First-principles data

* ordered Mg0.2Cd0.8O (I-4): MACE-MPA-0 (machine-learned potential) unit-cell volume 318.2 Å³, number of atoms in the cell 20
* LiNbO3-type lithium osmate (R3c): r2SCAN+rVV10 unit-cell volume (hexagonal axes, Z = 6) 290.4 Å³